DFT results

* In2ScYN4 [#12]: r²SCAN (remark: without LO-TO splitting) ω_max(Γ) 595 cm⁻¹
* BeSc2TiO6 [Pnma]: r²SCAN mass density 3.84 g/cm^3, cohesive energy 6.85 eV per atom
* theta-Al2O3 [#12], H–vacancy complex (H_i–Va_O): r²SCAN metastable acceptor ionization energy (0/-1) 4.52 eV
* BiGaBa2Sb [#59], 121Sb Mössbauer spectrum: r2SCAN+rVV10 isomer shift at Sb nuclei (InSb standard) 0.80 mm/s, quadrupole coupling eQV_zz at the Sb site -9.21 mm/s, EFG tensor eigenvalue V_zz for Sb 21.0 ×10²¹ V/m², (V_xx − V_yy)/V_zz at the Sb site 0.54
* CuNa4RbO2Se [#123], using the KNa4CuO2Se cell parameters: HSE12 calculated smallest valence-to-conduction band gap at the same k-point 3.094 eV
* Al8Rh2Fe [#71]: r²SCAN DOS at the Fermi level 0.17 per eV per atom
* α-AlLi3H6: r²SCAN mass density 1.03 g/cm^3, energy relative to competing phases -16 meV per atom, cohesive energy 2.57 eV per atom; vs observed: density 1.02 g/cm³
* GdRbTeS [#160]: r2SCAN+rVV10 ab-plane hole mass 0.54 m_0, effective hole mass along the crystallographic c axis 5.1 m_0
* ZrFeP [Pnma]: r²SCAN G 102 GPa, Young's modulus E 252 GPa, ν 0.23, mass density 6.77 g/cm^3, modulus of hydrostatic compression 156 GPa, universal elastic anisotropy (A_U) 0.31
* Zn2Mg9Ba [#141]: r²SCAN mean Bader atomic volume of barium 31.6 Å^3, mean Bader atomic volume of magnesium 15.7 Å^3, mean Bader atomic volume of zinc 55.3 Å^3
* CuRhMg4 [#97]: HSE density of states N(E) averaged over approximately E_F ± 0.2 eV 0.188 states/eV per atom
* CrPSe3 [#11]: r2SCAN+rVV10 E_exfol 18.1 meV/Å², energy per atom required to isolate a layer from the bulk 63 meV per atom, monolayer ionization energy 5.02 eV, electron affinity E_EA of the free-standing monolayer 4.50 eV